Within optB86b-vdW, strontium lithium aluminum nitride in P-1 is found to have a volume of the unit cell (36 atoms) of 416.2 Å³.

Sc2Cu3Zn in P-3m1 was studied in HSE06, where its unit cell volume equals 95.40 Å³ and its number of formula units Z equals 1.

Within SCAN+rVV10, Ca2AlBiO6 in R3 (remark: doubtful) is found to have a unit cell volume (hexagonal axes, 30 atoms) of 352.4 Å³ and a volume per atom of 11.75 Å³.

Within r2SCAN, HoOF in R-3m is found to have a unit cell volume (hexagonal axes) of 230.0 Å³ and a number of atoms in the cell of 18.